Simulation summary

r²SCAN+U gives Na2LiNiCl6 (No. 1) a conduction-band effective mass at 8° from [1−10] of 4.5 m_0, a conduction-band effective mass at 9° from [111] of 14 m_0 and an electron effective mass in a direction tilted 24 degrees from the perpendicular to the ab plane of 44 m_0.
r²SCAN+rVV10 predicts that KNaTl2I4 (P2/m) has a conduction-band effective mass at 3° from [101] of 0.34 m_0, an effective electron mass m*e (∥ [10−1]) of 0.80 m_0 and an electron effective mass along the b axis of 0.86 m_0.
r²SCAN+rVV10 gives C4H8Cl4N3O2P3 (No. 9) an electron effective mass at 13° from the c axis of 10 m_0, an electron effective mass along the b axis of 13 m_0 and an electron eff. mass (13° off the (100) normal) of 16 m_0.
r²SCAN+rVV10 gives C6H15Cl2N (No. 2) a conduction-band effective mass at 15° from [11−1] of 2.1 m_0, a conduction-band effective mass at 14° from [111] of 10 m_0 and a conduction-band effective mass at 2° from [1−10] of 25 m_0.
r²SCAN+rVV10 gives GeI2 (No. 186) an effective mass of conduction electrons within the a–b plane of 0.25 m_0 and an electron effective mass along [001] of 1.8 m_0.
DFT-r2SCAN gives Cs2KAsO4 (P21/m) an electron m* at 25° relative to the a axis of 0.41 m_0, an electron effective mass along the b axis of 0.45 m_0 and a conduction-band effective mass at 13° from [101] of 0.46 m_0.
r²SCAN+U+rVV10 predicts that C12H24Ca2CoN6O24 (No. 2) has an electron m* at 8° relative to the a axis of 20 m_0.
DFT-r2SCAN predicts that Rb2RaTa2O7 (No. 139) has an effective mass of conduction electrons within the a–b plane of 0.33 m_0.
DFT-r2SCAN predicts that KSi2O4(OH) (C2/m) has an electron effective mass in a direction tilted 16 degrees from the perpendicular to the ab plane of 0.57 m_0 and a conduction-band effective mass normal to that direction of 0.53 m_0.
r²SCAN+rVV10 predicts that C4H5N3O5 (No. 36) has an electron effective mass along [001] of 2.1 m_0, a conduction-band effective mass along a of 3.5 m_0 and an electron effective mass along the b axis of 41 m_0.
DFT-r2SCAN gives AgAuAl2O4 (No. 187) an effective mass of conduction electrons within the a–b plane of 1.2 m_0 and an electron effective mass along [001] of 0.29 m_0.
r²SCAN+U+rVV10 gives Rb3Na3MnBr8 (R-3m) an effective mass of conduction electrons within the a–b plane of 0.40 m_0 and an electron effective mass along [001] of 0.39 m_0.
r²SCAN+rVV10 predicts that Li3Mg5PbBi3 (No. 160) has an effective mass of conduction electrons within the a–b plane of 0.28 m_0 and an electron effective mass along [001] of 0.27 m_0.
r²SCAN+rVV10 predicts that Sr(SH)Cl (C2/m) has an electron effective mass at 2° from the c axis of 0.69 m_0, an electron effective mass along the b axis of 1.0 m_0 and an electron eff. mass (2° off the (100) normal) of 1.3 m_0.
DFT-r2SCAN predicts that MgAmSi2O6 (No. 15) has a conduction-band effective mass at 15° from [10−1] of 0.38 m_0, a conduction-band effective mass at 19° from [101] of 0.42 m_0 and an electron effective mass along the b axis of 0.44 m_0.
r²SCAN+rVV10 gives Na2AgCdBr6 (No. 1) a conduction-band effective mass at 13° from [11−1] of 3.9 m_0 and a conduction-band effective mass at 11° from [1−11] of 9.2 m_0.
DFT-r2SCAN gives Li2BaAsP (No. 107) an effective mass of conduction electrons within the a–b plane of 0.91 m_0 and an electron effective mass along [001] of 0.23 m_0.
r²SCAN+U+rVV10 gives CoCl2·2H2O (No. 12) an electron effective mass along [001] of 41 m_0.
r²SCAN+U predicts that Bi5CoFe4O15 (No. 1) has a conduction-band effective mass at 21° from [1−10] of 13 m_0 and a conduction-band effective mass at 4° from [110] of 23 m_0.
r²SCAN+rVV10 gives BaTm2Te4 (Pnma) an electron effective mass along the b axis of 0.21 m_0, an electron effective mass along [001] of 0.58 m_0 and a conduction-band effective mass along a of 0.99 m_0.
r²SCAN+U+rVV10 gives C4H8N2NiO6 (No. 14) an electron m* at 2° relative to the a axis of 4.2 m_0, an electron effective mass along the b axis of 7.0 m_0 and an electron effective mass in a direction tilted 2 degrees from the perpendicular to the ab plane of 10 m_0.
r²SCAN+rVV10 gives Cd2ZnTe3 (No. 9) an electron eff. mass (4° off the (100) normal) of 0.10 m_0 and a conduction-band effective mass normal to that direction of 0.11 m_0.
DFT-r2SCAN gives perovskite SrHfS3 (Pnma) an electron effective mass along the b axis of 0.29 m_0, a conduction-band effective mass along a of 0.79 m_0 and an electron effective mass along [001] of 1.4 m_0.
r²SCAN+U gives SrCoOsO6 (No. 149) an effective mass of conduction electrons within the a–b plane of 6.3 m_0 and an electron effective mass along [001] of 12 m_0.